Calculated properties

We ran DFT-r2SCAN on V3W3Si2 in R32, #155 and found that its cell volume (hexagonal axes) is 329.8 Å³ and its number of atoms in the cell is 24. When AgCuGa2TeS3 in Cm, #8 is calculated with DFT-HSE06, the conventional cell volume is 355.0 Å³ and the number of formula units Z is 2. We ran DFT-r2SCAN on Ni3Rh4Si in I4/mmm and found that its cell volume is 198.4 Å³, its number of formula units Z is 2 and its volume per atom is 12.40 Å³. We ran DFT-r2SCAN on AlSb in Pa-3 and found that its unit cell volume is 433.1 Å³ and its number of atoms in the cell is 16. When α-SnO is calculated with rev-vdW-DF2, the conventional cell volume is 71.67 Å³ and the number of formula units Z is 2. We ran MACE-MPA-0 (machine-learned potential) on Ag5InBiO6 in P312, #149 and found that its volume of the conventional unit cell is 200.7 Å³, its number of formula units Z is 1 and its volume per atom is 15.44 Å³. When TaVN2 in P-6m2, #187 is calculated with DFT-PBE, the unit-cell volume (4 atoms) is 39.53 Å³. We ran DFT-HSE06 on CdHg2ZnTe4 in I-4 and found that its volume of the unit cell is 538.1 Å³ and its number of formula units Z is 2. When InCdBiBr4Cl2 in C2, #5 is calculated with PET-OMAD-S (machine-learned potential), the unit cell volume is 602.2 Å³ and the number of formula units Z is 2. We ran rVV10 on FeSi-type CrSi and found that its cell volume V is 97.76 Å³ and its number of atoms in the cell is 8. When YbZnSbF in P4/nmm, #129 is calculated with SevenNet-0 (machine-learned potential) (remark: doubtful: it relaxed to a cell whose proportions differ from the given one's by over 8%), the volume of the conventional unit cell (Z = 2) is 160.4 Å³. When GdNi3Co4O12 in Im-3, #204 is calculated with DFT-r2SCAN, the volume of the conventional unit cell (Z = 2) is 356.8 Å³ and the volume per atom is 8.920 Å³. When Cu2CdSiSe4 in Pmn21 is calculated with DFT-r2SCAN, the cell volume V is 358.6 Å³ and the number of formula units Z is 2. We ran DFT-PBE on AgIn4 in Ccce and found that its unit cell volume (Z = 4) is 523.6 Å³. We ran r²SCAN+rVV10 on Lu3SbS6 in C2/c, #15 and found that its conventional cell volume (Z = 4) is 978.0 Å³. We ran DFT-r2SCAN on PaRh6As4 in P-6m2, #187 and found that its unit cell volume is 172.8 Å³ and its number of formula units Z is 1. When Hf2ZrSiO8 in C222, #21 is calculated with DFT-r2SCAN, the unit cell volume is 300.0 Å³, the number of atoms in the cell is 24 and the volume per atom is 12.50 Å³. We ran RPBE on Cu3V2Sb4 in P6_3/mmc, #194 and found that its unit-cell volume (Z = 2) is 355.0 Å³. When CdZn5O6 in P3m1, #156 is calculated with WC, the conventional cell volume (12 atoms) is 149.4 Å³ and the volume per atom is 12.45 Å³. We ran WC on Pd2GeSi in Pmc2_1, #26 and found that its unit cell volume (8 atoms) is 123.4 Å³. We ran DFT-r2SCAN on KInSn2 in I-42d, #122 and found that its cell volume is 1038 Å³, its number of formula units Z is 8 and its volume per atom is 32.45 Å³. We ran r²SCAN+rVV10 on CsNdSe2 in R-3m, #166 and found that its unit cell volume (hexagonal axes) is 410.2 Å³, its number of formula units Z is 3 and its volume per atom is 34.18 Å³. When CdSe in R-3m is calculated with HSE06+D3, the cell volume V (hexagonal axes, Z = 6) is 368.4 Å³. When Ru2ZnSn in P4/mmm, #123 is calculated with r²SCAN+rVV10, the unit cell volume is 58.92 Å³ and the number of atoms in the cell is 4.